Simulation summary

Formula & Symmetry & System & Theory & Remark & Result & measured \\
\hline
Ni1 Si2 Y2 Zn1 & Pmm2 & - & r2SCAN & - & bulk modulus K 101 GPa & - \\
Hg1 Pb1 & P6$_3$/mmc & - & r2SCAN & - & D$_{calc}$ 12.02 g cm⁻³; E$_{coh}$ 1.60 eV/atom; DOS at E$_F$ 0.43 per eV per atom & - \\
B2 Ba2 S6 Sr1 & C2/m & CB electrons & HSE06 with spin–orbit coupling & - & Seebeck coefficient (1e+18 cm⁻³ doping, 600 K) -597 uV/K; Seebeck coefficient (1e+19 cm⁻³ doping, 600 K) -401 uV/K; Seebeck coefficient (1e+20 cm⁻³ doping, 600 K) -222 uV/K; Seebeck coefficient (1e+21 cm⁻³ doping, 600 K) -99 uV/K & - \\
chalcopyrite BeSiAs$_2$ & - & silicon antisite on the beryllium site, under the most favorable growth conditions for the defect & r2SCAN with HSE06 band edges & further charges may be stable & E$_{form}$ (E$_F$ at midgap) 1.38 eV & - \\
Hg0.5625Zn0.4375S/ZnSe0.75Te0.25 on GaAs(001) & - & - & HSE06 with spin–orbit coupling & - & CBM of ZnSe$_{0.75}$Te$_{0.25}$ relative to Hg$_{0.5625}$Zn$_{0.4375}$S 1.182 eV; VBM of Hg$_{0.5625}$Zn$_{0.4375}$S relative to ZnSe$_{0.75}$Te$_{0.25}$ -0.651 eV; calculated bandgap of Hg$_{0.5625}$Zn$_{0.4375}$S 1.402 eV; calculated bandgap of ZnSe$_{0.75}$Te$_{0.25}$ 1.932 eV & - \\
stannite copper magnesium tin sulfide (001) surface & - & top layer half a plane of Cu, then 2 S & r2SCAN & - & perpendicular relaxation of the outermost copper atoms away from the slab's central plane -1.04 angstrom & - \\
H3 Li1 Mn1 & Pmmn & - & r2SCAN & - & D$_{calc}$ 3.04 g cm⁻³; E$_{hull}$ (compound itself excluded from the hull) -11 meV per atom; E$_{coh}$ 2.59 eV/atom; DOS at E$_F$ 0.15 per eV per atom & - \\
Co1 Ge1 Mn1 Zr1 & F-43m & - & PBEsol & - & lowest optical-branch frequency at the BZ center (negative for an imaginary mode) 198.8 cm^-1 & - \\
Al2 C1 S1 & P-4m2 & hole carriers & r2SCAN with spin–orbit coupling & The undoped crystal's own electrons and holes change the coefficient by 10 μV/K or more up to 10¹⁸ per cm³ at 900 K, and the second set's often at heavier doping and lower temperature too. Those values hang on the gap, and on giving electrons and holes the same relaxation time. r2SCAN usually makes a gap too narrow. HSE06 gives these bands a gap of 1.18 eV & Seebeck coefficient (1e+18 cm⁻³ doping, 600 K) 642 uV/K; Seebeck coefficient (1e+19 cm⁻³ doping, 600 K) 448 uV/K; Seebeck coefficient (1e+20 cm⁻³ doping, 600 K) 279 uV/K; Seebeck coefficient (1e+21 cm⁻³ doping, 600 K) 180 uV/K & - \\
MgGeP$_2$ (magnesium germanium phosphide) & P-4m2 & - & r2SCAN & signs depend on the cell's orientation & piezoelectric constant d15 -1.9 pC/N; piezoelectric constant d31 -0.9 pC/N & - \\
KS$_2$O$_3$ (potassium tetrathionate) & Cc & missing sulfur atom, site 4a: 0.38 0.14 0.84 & r2SCAN with HSE06 band edges & further charges may be stable & (0/-) thermodynamic transition level above the valence band edge 3.65 eV; (0/-) thermodynamic transition level below the conduction band edge 1.47 eV; (-/2-) thermodynamic transition level above the valence band edge 3.79 eV; (-/2-) thermodynamic transition level below the conduction band edge 1.32 eV & - \\
Mo5 Ta1 Ti2 & P4/mmm & - & PBEsol & - & calculated electronic band gap 0.00 eV & - \\
Al1 Co4 Ge1 & Pmc2$_1$ & - & r2SCAN & - & ω$_p$ 3.51 eV; root-mean-square Fermi velocity 3.13 ×10⁵ m/s; λ × ρ$_0$ 15.4 ×10⁻¹⁶ Ω m²; plasma frequency along the direction where it is lowest 2.77 eV; maximum plasma energy ħω_p 4.04 eV; product of resistivity and electron mean free path along the most favourable axis 10.8 ×10⁻¹⁶ Ω m² & - \\
β-gallium oxide & - & germanium at the gallium position, crystallographic site 4i, (x, y, z) = (0.09, 0, 0.29) & r2SCAN with HSE06 band edges & further charges may be stable & (+/0) thermodynamic transition level below the conduction band edge 0.03 eV & Ga2O3 (β, C2/m): defect level below the conduction band = 30 meV (for Ge, donor, low donor concentration limit, approximate, temperature-dependent Hall effect) \\
ordered Cd$_{0.5}$Zn$_{0.5}$Se & P3m1 & - & r2SCAN with spin–orbit coupling & - & intrinsic σ/τ at 600 K 4.5e-05 ×10¹⁸ per Ω m s; intrinsic σ/τ at 900 K 0.0036 ×10¹⁸ per Ω m s & - \\
Cd1 Cs2 Se8 Sn3 & P2$_1$2$_1$2$_1$ & cobalt at the tin position, site 4a: 0.23 0.43 0.98 & r2SCAN+rVV10 with HSE06 band edges & - & ZPL (e⁻ capture at q = +1) 1.58 eV; Franck–Condon relaxation energy on electron trapping by the +1 charge state 0.49 eV; ⟨ħω⟩ (e⁻ capture, initial q = +1) 18 meV; lower-bound Huang-Rhys factor for capture of an electron by the defect with charge +1 26.8; classical barrier for nonradiative electron capture in the +1 charge state 0.61 eV; PL peak position for radiative electron capture by the +1 charge state 1.09 eV & - \\